optB88-vdW predicts that Hf3SeS5 in R3 has a B0 of 41 GPa.
PET-OMAD-S (machine-learned potential) predicts that Mg6La2Ge3 in P-62m has a B0 of 51 GPa.
r2SCAN gives stannite-type CuZn2GaS4 a B0 of 82 GPa.
r2SCAN gives Nb2Au3 in I4/mmm a B0 of 179 GPa.
r2SCAN gives Ag3Zn3Al in P6_3/m a B0 of 105 GPa.
r2SCAN gives CaRuO4 in Pbcn a B0 of 86 GPa.
r2SCAN predicts that Cu5Zn4Al in P4/mmm has a B0 of 136 GPa.
PBEsol predicts that BaPdSe2 in Cmcm has a B0 of 39 GPa.